DFT results

| Crystal | Space group | System | Method | Remark | Result | experiment |
|---|---|---|---|---|---|---|
| SnPd₃Sb | No. 8 | - | r2SCAN | - | calculated band gap E_g 0.00 eV | - |
| In₂Te₂Se | No. 109 | - | r2SCAN + SOC | - | E_g (r2SCAN+SOC) 1.41 eV | - |
| CuY₈Te₄Se₃ | No. 166 | - | r2SCAN+rVV10 | - | mean Bader effective charge Q_B of Y 1.66 e; mean Bader effective charge Q_B of Cu -2.44 e; mean Bader effective charge Q_B of Te -1.47 e; mean Bader effective charge Q_B of Se -1.66 e | - |
| single-layer WSe₂ on an Y(101̄0) electrode | - | - | r2SCAN+rVV10 with HSE06 band edges | this method failed a lab check: a barrier's change between two contacts, against spectra | n-type SBH 0.949 eV; p-type SBH 0.80 eV | - |
| sodium hexachlororhodate (Na₃RhCl₆) | No. 163 | free carriers (electrons) | r2SCAN + SOC | The electrons are so heavy that they may hop rather than move in bands, which the calculation assumes | 900 K Seebeck coefficient when doped to 1e+18 carriers per cubic centimeter -793 μV/K; 900 K Seebeck coefficient when doped to 1e+19 carriers per cubic centimeter -594 μV/K; 900 K Seebeck coefficient when doped to 1e+20 carriers per cubic centimeter -396 μV/K; 900 K Seebeck coefficient when doped to 1e+21 carriers per cubic centimeter -196 μV/K | - |
| Y₄Sb₃Bi | No. 13 | - | r2SCAN | - | formation energy per atom -1.35 eV atom⁻¹ | - |
| BiSnSbTe₄ | No. 11 | - | rev-vdW-DF2 | doubtful: the gap is so narrow that the bands may be inverted | average electron effective mass 0.10 m0 | - |
| Ti4NbC4 | I4/m | - | r2SCAN | - | rms displacement of Ti along c at 298 K 0.051 angstrom; rms displacement of Ti perpendicular to c at 298 K 0.052 angstrom; rms displacement of Nb along c at 298 K 0.082 angstrom; rms displacement of Nb perpendicular to c at 298 K 0.049 angstrom; rms displacement of C along c at 298 K 0.059 angstrom; rms displacement of C perpendicular to c at 298 K 0.059 angstrom | - |
| CoPt4 | I4/mmm | -1.6% biaxial strain in the (001) plane | PBEsol | doubtful | magnetocrystalline anisotropy energy (positive for an easy axis) 0.438 meV atom⁻¹; magnetocrystalline anisotropy energy per unit volume (positive values favor an easy axis) 5.015 MJ/m³; E_strain 8.746 meV atom⁻¹ | - |
| ZnAu₃Mg₅ | No. 193 | - | r2SCAN | - | imaginary dielectric function ε_2 (interband only) at 0.5 eV 132; imaginary dielectric function ε_2 (interband only) at 0.75 eV 84; imaginary dielectric function ε_2 (interband only) at 1 eV 59; imaginary dielectric function ε_2 (interband only) at 1.25 eV 39; imaginary dielectric function ε_2 (interband only) at 1.5 eV 27; imaginary dielectric function ε_2 (interband only) at 2 eV 13 | - |
| Ru₂CoTa | No. 123 | - | r2SCAN | - | ρλ product along the least favorable axis 8.71 ×10⁻¹⁶ Ω m² | - |
| γ-titanium aluminide | No. 123 | substitutional Mg on the Al site, x_Mg = 12.5% | OFR2 | - | D(E) averaged from about 0.4 eV below to about 0.4 eV above E_F 0.908 states/eV per atom | - |
| Al(001) on MnP-structured PtSi(111) | - | - | r2SCAN+rVV10 | - | interfacial spacing d 1.51 angstrom | - |
| collinsite (Ca₂Mg(PO₄)₂·2H₂O) | - | - | r2SCAN | - | root-mean-square displacement of Ca along one axis at 298 K 0.089 angstrom; root-mean-square displacement of Mg along one axis at 298 K 0.080 angstrom; root-mean-square displacement of H along one axis at 298 K 0.141 angstrom; root-mean-square displacement of P along one axis at 298 K 0.068 angstrom; root-mean-square displacement of O along one axis at 298 K 0.089 angstrom | - |
| scandium sesquisulfide (Sc₂S₃) | No. 2 | H in an interstitial position, in the growth environment that most promotes this defect | r2SCAN with HSE06 band edges | - | formation energy with the Fermi level at midgap 1.06 eV | - |
| EuFrCl₃ | No. 127 | - | r2SCAN+rVV10 | - | francium electric field gradient (V_zz) 11.6 ×10²¹ V/m²; Fr quadrupolar asymmetry parameter η_Q 0.21; europium electric field gradient (V_zz) 1.35 ×10²¹ V/m²; Eu quadrupolar asymmetry parameter η_Q 0.00; magnitude of e²qQ/h at the Eu site 29.5 MHz; highest Eu NQR frequency 8.86 MHz | - |
| barium tritelluride (BaTe₃) | No. 113 | substitutional As on the Te site, Wyckoff 2c, x = 0, y = 0.5, z = 0.12, in the chemical potential limit that most favors the defect | r2SCAN+rVV10 with HSE06 band edges | further charges may be stable | defect formation energy of the +1 charge state for E_F at the valence band edge 0.21 eV; defect formation energy of the -1 charge state for E_F at the valence band edge 1.36 eV | - |
| Al₂ZnAg₃ | No. 59 | - | r2SCAN | metallic, and in good metals electrons carry most of the heat | ratio of bulk modulus to shear modulus 2.52; compressional wave velocity 4.56 km s⁻¹; transverse sound velocity 2.32 km s⁻¹; mean acoustic wave velocity 2.60 km s⁻¹; T_D 307 K; minimum lattice thermal conductivity 0.80 W/(m·K) | - |
| TaCoBaO₅ | No. 15 | - | r2SCAN+U shifted to the HSE06 gap | - | n(589 nm) at 25° from c 2.10; b-axis refractive index at 589 nm 2.25; refractive index n at 46° from [100] (λ = 589 nm) 2.27 | - |
| CrRh2 | P63/mmc | - | r2SCAN | - | cell volume per atom 13.0 Å³ per atom | - |
| BaSiTeO₆ | No. 149 | absolute temperature 300 K | r2SCAN | - | ω at 50% κ_ph accumulation (100 nm grains) 93 1/cm; ω at 90% κ_ph accumulation (100 nm grains) 265 1/cm | - |
| B1 calcium telluride | - | free carriers (electrons) | HSE06 + SOC | - | 300 K Seebeck coefficient when doped to 1e+18 carriers per cubic centimeter -477 μV/K; 300 K Seebeck coefficient when doped to 1e+19 carriers per cubic centimeter -282 μV/K; 300 K Seebeck coefficient when doped to 1e+20 carriers per cubic centimeter -112 μV/K; 300 K Seebeck coefficient when doped to 1e+21 carriers per cubic centimeter -28 μV/K | - |
| Ba2ScMg2Bi4 | C2/m | - | r2SCAN+rVV10 | - | volume-normalised absorption cross-section of a small spherical particle in water over 400–700 nm 11 μm²/μm³; volume-normalised absorption cross-section of a small spherical particle in water over 700–1350 nm 4.9 μm²/μm³ | - |
| danburite (CaSi₂B₂O₈) | - | - | r2SCAN | - | bulk modulus K 111 GPa | bulk modulus = 113.6 GPa (danburite, single crystal, 298 K, pressure derivative fixed at 4, single-crystal X-ray diffraction) |